First-principles data

Formula	Symmetry	Case	Method	Remark	Result	lab value
Y4RhIr	C2/c	-	r²SCAN	-	hull distance 45 meV per atom; cohesive energy of the solid 5.52 eV/atom; DOS at E_F 0.89 per eV per atom; band value of the electronic specific heat coefficient 12.60 mJ/(mol K²); crystal density 7.14 g/cm^3; SOC-corrected formation energy -0.673 eV/atom	-
InO6RhSb	P-31c	-	r²SCAN	-	hull distance 79 meV per atom; cohesive energy of the solid 4.44 eV/atom; DOS at E_F 0.32 per eV per atom; band value of the electronic specific heat coefficient 6.84 mJ/(mol K²); crystal density 6.84 g/cm^3; SOC-corrected formation energy -1.384 eV/atom	-
Sc-Ir-Rh compound Sc4Ir2Rh	R-3m	(0001) facet, 7.3 Å slab	PBEsol+DMFT	-	Sommerfeld coefficient γ 13.734 mJ/(mol K²)	-
Ba-Mg-Au-Al compound BaMg2Au4Al	R-3m	-	r²SCAN	-	hull distance 90 meV per atom; cohesive energy of the solid 3.43 eV/atom; DOS at E_F 0.39 per eV per atom; band value of the electronic specific heat coefficient 7.36 mJ/(mol K²); crystal density 9.51 g/cm^3; SOC-corrected formation energy -0.598 eV/atom	-
Hf-Ti-Ta-Al compound Hf8Ti3Ta5Al12	Cmm2	-	r2SCAN, quasi-harmonic to first order, at constant pressure, with the electrons' part, if any	-	C_p(300 K) from r2SCAN 650 J/(mol K)	-
O6RhSbTe	P2_1	-	PET-MAD, harmonic, on a structure that the potential relaxed and DFT didn't	-	upper edge divided by lower edge of the lowest-frequency gap in the phonon spectrum computed with a machine-learning force field (1 without a gap) 1.03; zero-point vibrational energy (ZPVE) from a machine-learning interatomic potential 69.5 meV per atom; MLIP vibrational entropy S_vib at 298 K 172.8 J/(mol K)	-
W-Pt-Ni compound W6PtNi	P4/mmm	-	PBEsol+DMFT	-	Sommerfeld coefficient γ 15.240 mJ/(mol K²)	-
nickel molybdenum oxide NiMo2O7	C2/c	-	PET-OMat, harmonic, on a structure that the potential relaxed and DFT didn't	-	upper edge divided by lower edge of the lowest-frequency gap in the phonon spectrum computed with a machine-learning force field (1 without a gap) 1.15; zero-point vibrational energy (ZPVE) from a machine-learning interatomic potential 69.5 meV per atom; MLIP vibrational entropy S_vib at 298 K 187 J/(mol K)	-
Ru-Rh compound RuRh4	I4/m	-	r²SCAN	-	hull distance 19 meV per atom; cohesive energy of the solid 5.60 eV/atom; DOS at E_F 1.22 per eV per atom; band value of the electronic specific heat coefficient 14.40 mJ/(mol K²); crystal density 12.46 g/cm^3	Rh0.8Ru0.2 (alloy, Fm-3m): Sommerfeld coefficient 4.59 mJ/(mol K²) (low-temperature specific heat)
rubidium copper sulfide RbCu4S3	P4/mmm	-	PET-OMAD-S (machine-learned potential)	-	lowest q = 0 optical phonon frequency ν_opt (minus sign if imaginary) 55.19 cm-1; average linear thermal expansion coefficient at 300 K 33.38 10⁻⁶/K; Gruneisen gamma at 300 K 2.137; constant-pressure heat capacity at 300 K 200.96 J/(mol K); entropy at 298.15 K 320.24 J/(mol K)	-
Ni3Pt	Pmmn	-	r²SCAN	-	hull distance 39 meV per atom; cohesive energy of the solid 4.96 eV/atom; DOS at E_F 1.18 per eV per atom; band value of the electronic specific heat coefficient 11.12 mJ/(mol K²); crystal density 12.96 g/cm^3; SOC-corrected formation energy -0.048 eV/atom	-
cesium indium oxide CsInO	Cmce	-	r2SCAN+rVV10	-	hull distance 0.0 meV per atom; cohesive energy of the solid 3.40 eV/atom; DOS at E_F 0.019 per eV per atom; band value of the electronic specific heat coefficient 0.15 mJ/(mol K²); crystal density 5.57 g/cm^3	-
TiTa2Si6	C222	-	r²SCAN	-	hull distance 0.0 meV per atom; cohesive energy of the solid 5.90 eV/atom; DOS at E_F 0.21 per eV per atom; band value of the electronic specific heat coefficient 4.41 mJ/(mol K²); crystal density 7.48 g/cm^3; SOC-corrected formation energy -0.495 eV/atom	-
Si9Se91 glass	-	-	r2SCAN+rVV10	a learned potential made the glass	vibrational entropy S_vib at 300 K 5.10 k_B per atom; vibrational zero-point energy 28.2 meV per atom	-
holmium tantalum nitride HoTaN2	P6_3/mmc	-	r2SCAN, harmonic, at constant volume	-	molar heat capacity at constant volume at 298 K (harmonic, r²SCAN) 76.0 J/(mol K)	-
Co-Pt compound CoPt	P4/nmm	(001) facet, 14.4 Å slab	PBEsol+DMFT	-	Sommerfeld coefficient γ 46.02 mJ/(mol K²)	-